Calculated properties

K₂ZrTaO₆ (Fm3̄m, no. 225) by PBEsol (remark: doubtful) => electron-phonon coupling constant λ 0.128, electrons' mean free path at 300 K 6.270 nm
Hf₂Nb₂CN₂ (Imm2, no. 44) by r2SCAN => electron-phonon coupling constant λ 0.406, electrons' mean free path at 300 K 5.475 nm
Cr3Si-type Nb₃Sb, (110)-plane biaxial strain: -1.2% by PBEsol => electron-phonon coupling constant λ 0.296, electrons' mean free path at 300 K 6.259 nm; vs expt.: unstrained Nb3Sb (A15, Pm-3n): electron–phonon coupling constant 0.3